First-principles data

According to r2SCAN meta-GGA, O2 Pd1 (space group P6$_{3}$mc) has a unit-cell volume (Z = 2) of 71.04 Å³.

According to r2SCAN meta-GGA, Be3P2 (space group Ia-3) has a cell volume V of 1059 Å³, a number of atoms in the cell of 80 and a volume per atom of 13.24 Å³.

At the PET-OMat-S (machine-learned potential) level, As1 Bi1 Cs4 P2 Sr4 (space group I4mm) shows a conventional cell volume (Z = 2) of 1040 Å³.

According to r2SCAN meta-GGA, Ti2IrGe2 (space group P4/mbm) has a unit-cell volume of 155.7 Å³, a number of atoms in the cell of 10 and a volume per atom of 15.57 Å³.

At the r2SCAN meta-GGA level, Ga3 Li2 Ru1 (space group R-3m) shows a conventional cell volume (hexagonal axes, 18 atoms) of 289.0 Å³.

At the PET-OMat-S+D3(BJ) (machine-learned potential) level, InGaSe2 (space group Pm) shows a cell volume V of 214.2 Å³ and a number of formula units Z of 2.

At the SevenNet-0 (machine-learned potential) level, Mn6 S1 Te5 (space group R32) (remark: not the ground state) shows a cell volume V (hexagonal axes, Z = 3) of 790.3 Å³.

According to r2SCAN meta-GGA, IrB (space group P63/mmc) has a volume of the conventional unit cell (4 atoms) of 41.64 Å³.

At the GGA-PBEsol level, TiPtSi (space group P63mc) shows a cell volume (6 atoms) of 90.08 Å³.

At the r²SCAN+rVV10 level, sulvanite Cu3NbS4 (space group P-43m) shows a unit cell volume of 161.0 Å³ and a number of formula units Z of 1.

According to r2SCAN meta-GGA, Ta1 Ti1 (space group P4/nmm) has a unit cell volume (Z = 2) of 70.74 Å³.

At the r2SCAN meta-GGA level, HfTiIr2Sn2 (space group P-6) shows a volume of the unit cell of 328.7 Å³, a number of formula units Z of 3 and a volume per atom of 18.26 Å³.

According to GGA-PBEsol, Li8ZrO6 (space group R-3) has a cell volume (hexagonal axes) of 396.9 Å³, a number of formula units Z of 3 and a volume per atom of 8.820 Å³.

At the r²SCAN+rVV10 level, B2 O6 W1 (space group Cm) shows a unit cell volume of 263.5 Å³ and a number of atoms in the cell of 18.

According to r2SCAN meta-GGA, ScZr3N5 (space group Pnma) has a unit cell volume of 438.1 Å³ and a number of atoms in the cell of 36.

At the GGA-PBEsol level, Ge1 O6 Si1 Sn2 (space group R3) shows a unit-cell volume (hexagonal axes, 30 atoms) of 424.1 Å³.